Calculated properties

| Compound | Symmetry | System | Method | Result |
|---|---|---|---|---|
| Nb6C5 | P3112 | - | r²SCAN | elastic shear modulus 170 GPa; Young's modulus E 415 GPa; lateral contraction ratio ν 0.22; density 7.62 g/cc; B 249 GPa; universal elastic anisotropy (AU) 0.11 |
| HfMgSc2N | P4/mmm | - | r²SCAN | number of electrons in occupied 3d states per Sc atom 1.9; mean energy of the filled scandium 3d states measured from the Fermi level -1.59 eV; number of electrons in occupied 5d states per Hf atom 3.1; mean energy of the filled hafnium 5d states measured from the Fermi level -1.78 eV; number of electrons in occupied 2p states per N atom 4.2; mean energy of the filled nitrogen 2p states measured from the Fermi level -4.60 eV |
| Ba2ZrO4(001) covered by hexagonal CdSe(10-10) | - | - | r2SCAN+rVV10 with HSE06 band edges | band offset VBM(CdSe) − VBM(Ba2ZrO4) 1.19 eV; band offset CBM(CdSe) − CBM(Ba2ZrO4) -1.96 eV |
| SrS3 (strontium trisulfide) | Aea2 | (010) facet, terminated by S over SrS, from the bulk band edges | r2SCAN+rVV10 | E_vac − E_VBM 4.91 eV |